Calculations on PtSeTe (space group P-6m2) with rev-vdW-DF2 yield a conventional cell volume of 139.1 Å³ and a number of atoms in the cell of 6.
Calculations on TaGeW2Si2 (space group Amm2, no. 38) with DFT-PBEsol yield a cell volume of 178.6 Å³, a number of formula units Z of 2 and a volume per atom of 14.88 Å³.
With DFT-PBEsol, we obtain for SnSi2CGe2 (space group P3m1, no. 156) a unit cell volume of 116.1 Å³ and a number of formula units Z of 1.
With r2SCAN+rVV10, we obtain for NiKAs (space group P4/nmm, no. 129) a cell volume V of 162.0 Å³, a number of formula units Z of 2 and a volume per atom of 27.00 Å³.
With DFT-r2SCAN, we obtain for Sn2ZnMnAs4 (space group I-4, no. 82) a unit cell volume of 414.2 Å³ and a number of formula units Z of 2.
With HSE03, we obtain for RbSbTe2 (space group R3m, no. 160) a cell volume (hexagonal axes, Z = 3) of 450.5 Å³.
Calculations on NbPt2 (space group Immm) with SOGGA yield a unit cell volume of 92.15 Å³ and a number of atoms in the cell of 6.
Calculations on Cu2Y2Sr2O7 (space group Ima2, no. 46) with r2SCAN+U yield a volume of the unit cell (52 atoms) of 705.6 Å³.
With HSE12s, we obtain for PdTa4 (space group I4/mmm, no. 139) a unit-cell volume (10 atoms) of 174.1 Å³.
With r2SCAN+SOC, we obtain for AgHf (space group P4/nmm, no. 129) a unit cell volume (4 atoms) of 77.09 Å³ and a volume per atom of 19.27 Å³.
With DFT-r2SCAN, we obtain for Cu3LuBa2O6 (space group P4/mmm, no. 123) a volume of the unit cell of 174.2 Å³ and a number of formula units Z of 1.
With optB88-vdW, we obtain for GaBiTe3 (space group Cmc21, no. 36) a unit cell volume of 734.8 Å³ and a number of atoms in the cell of 20.